First-principles data

intermetallic Y4Rh2Pd (I-42d)
functional: DFT (r2SCAN)
ε2^inter(3 eV): 14
ε2^inter(5 eV): 5.7

intermetallic LaPd6Ga4 (P-6m2)
functional: DFT (r2SCAN)
g(EF): 0.45 per eV per atom

C9H4OF4 (P1)
functional: r2SCAN+rVV10
elastic tensor component C11: 14.1 GPa
elastic tensor component C12: 11.1 GPa
elastic tensor component C13: 9.1 GPa
elastic tensor component C22: 26.5 GPa
elastic tensor component C23: 12.5 GPa
elastic tensor component C33: 40.9 GPa

Sc2O2(SeO3) (P21/c), (100) face, O-terminated, with Se beneath
functional: DFT (r2SCAN)
specific surface energy: 0.58 J/m^2

palladium sulfide (Pd3S4) (Fd-3m)
functional: DFT (r2SCAN)
remark: metallic, and in good metals electrons carry most of the heat
bulk-to-shear modulus ratio: 3.99
longitudinal sound velocity vL: 5.08 km s⁻¹
shear sound velocity: 2.20 km s⁻¹
average sound velocity: 2.49 km s⁻¹
Debye characteristic temperature: 282 K
glass limit of κ_lat: 0.77 W/mK

C4H14Br4N2Pb (P-1), (-111) face, Br-terminated, with HBr beneath, from the bulk band edges
functional: r2SCAN+rVV10
E_vac − E_CBM: 3.17 eV

copper indium chromium oxide (Cu2InCrO4) (P-3m1)
functional: r2SCAN+U shifted to the HSE06 gap
calculated absorption onset relative to the band gap: 1.55 eV
threshold energy for direct absorption of 10 per micrometer: 3.76 eV
α_direct at λ = 589 nm: 0.00 per μm
limiting efficiency of a 0.5-micrometre-thick solar cell based on the direct absorption spectrum: 0.5 %

C12H12FeO6 (P21/c)
functional: r2SCAN+rVV10
3d-projected electron count per Fe site in the occupied bands: 6.1
mean energy of the filled iron 3d states measured from the valence band edge: -3.65 eV
1s-projected electron count per H site in the occupied bands: 0.5
mean energy of the filled hydrogen 1s states measured from the valence band edge: -7.89 eV
2p-projected electron count per C site in the occupied bands: 2.5
mean energy of the filled carbon 2p states measured from the valence band edge: -6.46 eV

NiGa/diamond (100) interface
functional: r2SCAN with HSE06 band edges
remark: this method failed its lab check
n-type Schottky barrier height: 4.74 eV
p-type Schottky barrier height: 0.56 eV

Be2PN3 (Cmc21)
functional: a fit to the RPA's screening (on r2SCAN's bands)
screening parameter: 1.51 Å⁻¹

intermetallic KEuHgBi (F-43m)
functional: r2SCAN+SOC
orbital magnetic moment of europium with spins along the a axis: -0.093 μ_B
orbital magnetic moment of mercury with spins along the a axis: -0.007 μ_B

intermetallic YNbRu2 (P4/mmm)
functional: DFT (r2SCAN)
mean atoms-in-molecules (AIM) basin volume for Y: 14.2 Å^3
mean atoms-in-molecules (AIM) basin volume for Nb: 13.3 Å^3
mean atoms-in-molecules (AIM) basin volume for Ru: 21.5 Å^3